Calculated properties

Task: estimate the DFT (r2SCAN) result for the (110) surface of LiBH4 [P42/n] (remark: perhaps lowered by a distortion).
Answer: surface energy 0.09 J/m²

Task: estimate the r2SCAN+rVV10 result for the (102) surface of Mn3Fe [Pmmm].
Answer: surface energy 2.19 J/m²

Q: What does DFT (r2SCAN) give for the (001) surface of Gd2ZrO5 [Cmcm] (outermost layer Gd, subsurface O)?
A: The surface energy is 1.33 J/m².

Task: estimate the DFT (r2SCAN) result for the (10-10) surface of Ta2GeC [P63/mmc].
Answer: surface energy 1.99 J/m²

Task: estimate the DFT (r2SCAN) result for the (10-10) surface of SrAu4Zn6 [P-6m2].
Answer: surface energy 0.88 J/m²

Q: What does HSE03 give for the (110) surface of ScAg4 [I4/m] (4.6 Å film) (remark: doubtful: it includes the strain energy of another functional's geometry)?
A: The surface energy is 1.07 J/m².

Task: estimate the DFT (r2SCAN) result for the (001) surface of LaCoAl4 [Pmma] (outermost layer La, subsurface 2 Al).
Answer: surface energy 1.18 J/m²

Task: estimate the DFT (r2SCAN) result for the (100) surface of eta-Ti3Cu3O.
Answer: surface energy 2.10 J/m²

Task: estimate the DFT (r2SCAN) result for the (103) surface of ZrVGe [I4/mmm] (outermost layer a half layer of V, subsurface Ge).
Answer: surface energy 2.36 J/m²

Task: estimate the hybrid DFT (HSE06) result for the (110) surface of TaRuO4 [I41md] (7.2 Å film) (remark: doubtful: it includes the strain energy of another functional's geometry).
Answer: surface energy 1.42 J/m²

Task: estimate the DFT (r2SCAN) result for the (01-15) surface of Hf4CN3 [R-3m].
Answer: surface energy 1.99 J/m²

Task: estimate the DFT (r2SCAN) result for the (210) surface of Nb2Si [Pnma] (outermost layer Si, subsurface Nb).
Answer: surface energy 2.28 J/m²

Task: estimate the DFT (r2SCAN) result for the (101) surface of CaSc2In3 [P4/mmm] (13.6 Å film).
Answer: surface energy 1.01 J/m²

Q: What does DFT (PBEsol) give for the (100) surface of W7Mo5 [C2/m] (6.7 Å film)?
A: The surface energy is 3.45 J/m².

Q: What does r2SCAN+rVV10 give for the (60-1) surface of AsTeBr [C2/m]?
A: The surface energy is 0.29 J/m².

Task: estimate the vdW-DF2 result for the (010) surface of LaBrI2 [P21/m] (11.4 Å film) (remark: doubtful: it includes the strain energy of another functional's geometry).
Answer: surface energy 0.28 J/m²

Q: What does DFT (r2SCAN) give for the (010) surface of CaNb2O6 [C2/m] (3.8 Å film)?
A: The surface energy is 0.83 J/m².

Q: What does r2SCAN+rVV10 give for the (110) surface of PtPS4 [P-1] (ending in S over S and S)?
A: The surface energy is 0.14 J/m².

Q: What does r2SCAN+rVV10 give for the (20-1) surface of AgCuAl2Te2Se2 [C2]?
A: The surface energy is 0.46 J/m².

Q: What does r2SCAN+rVV10 give for the (20-1) surface of Ga3Se2S [C2/m]?
A: The surface energy is 0.12 J/m².

Task: estimate the DFT (r2SCAN) result for the (11-20) surface of TiSnO3 [R3m].
Answer: surface energy 0.58 J/m²

Q: What does DFT (r2SCAN) give for the (110) surface of MgCu [Pm-3m]?
A: The surface energy is 1.10 J/m².

Q: What does DFT (r2SCAN) give for the (101) surface of CoNiGaAs [Pmn21]?
A: The surface energy is 1.37 J/m².

Task: estimate the DFT (r2SCAN) result for the (100) surface of ZrTi2Ga4 [I4/mmm] (outermost layer 2 Ga, subsurface ZrTi2).
Answer: surface energy 1.90 J/m²